r²SCAN predicts that cubic CdAu3 [Pm-3m, No. 221] has a unit cell volume (4 atoms) of 72.08 Å³ and a volume per atom of 18.02 Å³.

r2SCAN+rVV10 predicts that orthorhombic GaSF [Pnnm, No. 58] has a cell volume of 206.5 Å³ and a number of atoms in the cell of 12.

optB86b-vdW gives tetragonal CuIr [P4/nmm, No. 129] a cell volume V of 52.60 Å³, a number of atoms in the cell of 4 and a volume per atom of 13.15 Å³.

SevenNet-0 (machine-learned potential) gives YBCO (YBa2Cu3O7) a unit cell volume (13 atoms) of 178.4 Å³.

PBE0 predicts that trigonal Ta2NiBa3O9 [P-3m1, No. 164] has a unit cell volume (Z = 1) of 202.9 Å³.

vdW-DF-C09 gives orthorhombic ZnMgGeO4 [Imma, No. 74] a unit cell volume of 290.9 Å³ and a number of atoms in the cell of 28.

vdW-DF-C09 gives trigonal W2SSe3 [P3m1, No. 156] a unit cell volume of 116.9 Å³ and a number of formula units Z of 1.

GGA-PBE predicts that monoclinic ReCrO4 [C2/m, No. 12] has a cell volume V of 249.1 Å³, a number of formula units Z of 4 and a volume per atom of 10.38 Å³.